[r2SCAN+D4] tetragonal Ta5Se2 in I4/mmm: sliding barrier ΔE_slide = 5.92 meV Å⁻², sliding barrier ΔE_slide (larger value if there are two inequivalent gaps) = 5.92 meV Å⁻²
[r2SCAN+rVV10] monoclinic Ni2Te4Br in C2/m: sliding barrier ΔE_slide = 2.76 meV Å⁻², sliding barrier ΔE_slide (larger value if there are two inequivalent gaps) = 2.76 meV Å⁻²
[r2SCAN+U+rVV10] ungemachite (K3Na8Fe(NO3)2(SO4)6·6H2O): sliding barrier ΔE_slide = 68.13 meV Å⁻², sliding barrier ΔE_slide (larger value if there are two inequivalent gaps) = 68.13 meV Å⁻²
[r2SCAN+rVV10] rhombohedral Al2CCl2 in R-3m: sliding barrier ΔE_slide = 0.86 meV Å⁻², sliding barrier ΔE_slide (larger value if there are two inequivalent gaps) = 0.86 meV Å⁻²
[r2SCAN+rVV10] gamma-In2S3 in P-3m1: sliding barrier ΔE_slide = 1.98 meV Å⁻²
[r2SCAN+D4] tetragonal HfTaSe in P4/nmm: sliding barrier ΔE_slide = 7.20 meV Å⁻², sliding barrier ΔE_slide (larger value if there are two inequivalent gaps) = 7.20 meV Å⁻²
[r2SCAN+rVV10] rhombohedral Bi2Te3 in R-3m: sliding barrier ΔE_slide = 2.91 meV Å⁻², sliding barrier ΔE_slide (larger value if there are two inequivalent gaps) = 2.91 meV Å⁻²
[r2SCAN+rVV10] rhombohedral MgB in R-3m: sliding barrier ΔE_slide = 3.73 meV Å⁻², sliding barrier ΔE_slide (larger value if there are two inequivalent gaps) = 3.73 meV Å⁻²